DFT results

crystal; symmetry; method; formation energy from the elements [eV per atom]
Ni6InP; R-3m; r²SCAN; -0.17